[r2SCAN+rVV10] Ag1 As2 In3 S2 in P-4m2: E above hull = 42 meV/atom, cohesive energy E_c = 3.36 eV/atom, ρ = 5.29 g cm⁻³
[r2SCAN+rVV10] Cl8 Mg1 Rb3 Tl3 in R-3m: E above hull = 57 meV/atom, cohesive energy E_c = 3.27 eV/atom, ρ = 3.82 g cm⁻³, formation energy with SOC = -1.775 eV/atom
[r2SCAN+rVV10] KHgPaCl6 in P-31c: E above hull = 83 meV/atom, cohesive energy E_c = 3.73 eV/atom, ρ = 3.54 g cm⁻³, formation energy with SOC = -1.907 eV/atom
[r2SCAN+rVV10] Dy1 Li3 Sm2 Te6 in C2/m (remark: 4f levels left out): E above hull = 1 meV/atom, ρ = 5.97 g cm⁻³, formation energy with SOC = -1.515 eV/atom
[r2SCAN] Ir1 O6 Pd1 V1 in P-31c: E above hull = 92 meV/atom, cohesive energy E_c = 4.99 eV/atom, ρ = 8.04 g cm⁻³, formation energy with SOC = -1.343 eV/atom
[r2SCAN] Ca5Ga6O14 in Cmc21: E above hull = 2 meV/atom, cohesive energy E_c = 5.28 eV/atom, ρ = 4.13 g cm⁻³
[r2SCAN] zinc(II) sulfide in P63mc: E above hull = 0.0 meV/atom, cohesive energy E_c = 3.19 eV/atom, ρ = 4.13 g cm⁻³; vs expt.: ZnS (phase not stated): density = 4.08 g/cm³; ZnS (zinc blende, F-43m): cohesive energy = 609 kJ/mol
[r2SCAN+U] potassium manganese trifluoride in Imma: E above hull = 0.0 meV/atom, ρ = 3.42 g cm⁻³; vs expt.: KMnF3 (perovskite, Pm-3m): density = 3.42 g/cm³
[r2SCAN] H6 Os1 Th1 in R-3m: E above hull = 0.0 meV/atom, cohesive energy E_c = 3.97 eV/atom, ρ = 10.25 g cm⁻³, formation energy with SOC = -0.463 eV/atom
[r2SCAN] CsNa3Hg4F12 in Im-3: E above hull = 38 meV/atom, cohesive energy E_c = 2.94 eV/atom, ρ = 6.35 g cm⁻³, formation energy with SOC = -2.113 eV/atom
[r2SCAN] Au2 O4 Y1 in C2/c: E above hull = 35 meV/atom, cohesive energy E_c = 4.67 eV/atom, ρ = 10.08 g cm⁻³, formation energy with SOC = -1.500 eV/atom
[r2SCAN+rVV10] Ba1 Mg5 Sb4 in P-3m1: E above hull = 12 meV/atom, cohesive energy E_c = 2.96 eV/atom, ρ = 4.27 g cm⁻³, formation energy with SOC = -0.713 eV/atom
[r2SCAN+rVV10] PbCd5Cl12 in C2/m: E above hull = 25 meV/atom, cohesive energy E_c = 2.83 eV/atom, ρ = 4.31 g cm⁻³, formation energy with SOC = -1.391 eV/atom
[r2SCAN] Pr2GeO4(CN2) in P-1 (remark: 4f levels left out): E above hull = 7 meV/atom, ρ = 5.39 g cm⁻³
[r2SCAN+U] SrCeO2Br in Cmc21: E above hull = 36 meV/atom, ρ = 5.01 g cm⁻³
[r2SCAN] Er2 O4 Se1 Si1 in Pbcm (remark: 4f levels left out): E above hull = 2 meV/atom, ρ = 7.70 g cm⁻³; vs expt.: density = 7.562 g/cm³ (X-ray density)